First-principles data

Formula  Space group  System  Functional  Remark  Result
CaYIrO6  P-31c  -  r²SCAN  -  ωp 1.00 eV; vF,rms 1.16 ×10⁵ m/s; product of resistivity and mean free path 61.1 ×10⁻¹⁶ Ω m²; min. plasma freq. 0.88 eV; ħω_p (max) 1.20 eV; ρ × λ (best axis) 42.7 ×10⁻¹⁶ Ω m²
Ca2FeZnN  P4/mmm  -  r²SCAN  -  interband contribution to ε2 at 0.5 eV 39; interband contribution to ε2 at 0.75 eV 20; interband contribution to ε2 at 1 eV 14; interband contribution to ε2 at 1.25 eV 12; interband contribution to ε2 at 1.5 eV 11; interband contribution to ε2 at 2 eV 12
HgCd4S3Se2  No. 44  -  PBEsol  -  volume 26.3 Å3/atom
calcium ferrite-type MgAl2O4  Pnma  O vacancy, site 4c at 0.09 0.25 0.57, in the growth that favours it most  r2SCAN with HSE06 band edges  further charges may be stable  formation energy with the Fermi level at midgap 0.21 eV